[MACE-MPA-0 (machine-learned potential)] ZrSiO4 (P2): volume of the conventional unit cell (18 atoms) = 348.6 Å³, volume per atom = 19.37 Å³
[r²SCAN] tetragonal yttrium osmium germanide YOsGe (P4/nmm): volume of the conventional unit cell = 119.8 Å³, number of atoms in the cell = 6, volume per atom = 19.97 Å³
[r²SCAN] cubic yttrium indium nitride Y6In2N (Fm-3m): volume of the conventional unit cell = 918.4 Å³, number of atoms in the cell = 36, volume per atom = 25.51 Å³
[r²SCAN] gold: volume of the conventional unit cell (4 atoms) = 70.25 Å³
[DFT-LDA] trigonal titanium zirconium carbide Ti3Zr3C4 (P3m1): volume of the conventional unit cell = 134.4 Å³, number of atoms in the cell = 10
[r²SCAN] tetragonal lanthanum ruthenium arsenide LaRu2As2 (I4/mmm): volume of the conventional unit cell (10 atoms) = 190.4 Å³
[DFT-LDA] orthorhombic KVBr5Cl (Imm2): volume of the conventional unit cell (Z = 2) = 450.2 Å³
[r²SCAN] SrCrF6 (R-3m): volume of the conventional unit cell (hexagonal axes, Z = 3) = 299.0 Å³
[r²SCAN] tetragonal scandium germanide Sc3Ge (P42/n): volume of the conventional unit cell = 701.4 Å³, number of formula units Z = 8
[PET-OMat-S (machine-learned potential)] tetragonal Ti-Ta-Al compound TiTaAl2 (P4/mmm): volume of the conventional unit cell = 66.07 Å³, number of atoms in the cell = 4
[PET-MAD-S 1.6 (machine-learned potential)] tetragonal zinc germanide Zn8Ge (I4/mmm): volume of the conventional unit cell = 267.8 Å³, number of formula units Z = 2
[GFN1-xTB (tight binding)] rhombohedral Sn2GeSi2 (R-3m): volume of the conventional unit cell (hexagonal axes, 30 atoms) = 784.6 Å³
[SevenNet-0 (machine-learned potential)] cubic GeSnO3 (Pm-3m): volume of the conventional unit cell (5 atoms) = 66.72 Å³
[r²SCAN] tetragonal silver germanide Ag4Ge (I4/m): volume of the conventional unit cell = 173.3 Å³, number of atoms in the cell = 10
[GGA-PBEsol] monoclinic Al2SSe2 (C2/m): volume of the conventional unit cell = 399.2 Å³, number of formula units Z = 4
[GGA-PBE] cubic zinc mercury selenide ZnHg3Se4 (P-43m): volume of the conventional unit cell = 230.0 Å³, number of atoms in the cell = 8, volume per atom = 28.75 Å³
[mBEEF] tetragonal Ca-Ta-Ru compound CaTa2Ru3 (P4/mmm): volume of the conventional unit cell (Z = 1) = 102.5 Å³
[rVV10] orthorhombic C10H10Ru (Pnma): volume of the conventional unit cell = 769.0 Å³, number of atoms in the cell = 84
[PBE+D3(BJ)] rhombohedral BiSbSeTe2 (R3m): volume of the conventional unit cell (hexagonal axes, 15 atoms) = 460.2 Å³
[SevenNet-l3i5 (machine-learned potential)] In3PAs2 (Imm2): volume of the conventional unit cell (12 atoms) = 343.1 Å³, volume per atom = 28.59 Å³
[r²SCAN+rVV10] wurtzite MgTe (P63mc): volume of the conventional unit cell = 133.7 Å³, number of formula units Z = 2
[r²SCAN] tetragonal lanthanum ruthenium germanide LaRuGe (P4/nmm): volume of the conventional unit cell = 133.2 Å³, number of formula units Z = 2
[DFT-LDA] trigonal SbAuNiSn (P3m1): volume of the conventional unit cell = 76.37 Å³, number of atoms in the cell = 4, volume per atom = 19.09 Å³
[GGA-PBEsol] tetragonal NbZrGe2O8 (P-42m): volume of the conventional unit cell = 127.1 Å³, number of atoms in the cell = 12